At the vdW-DF2 level, Al2MnCr (space group P4mm, No. 99) shows a density of states within about 0.2 eV of the Fermi level of 0.395 states/eV per atom and a mean Fermi velocity of 2.802 10⁵ m/s. According to r²SCAN, V2Sc4O9(01-12) surface (space group P-3c1, No. 165) has a surface energy of 1.27 J/m².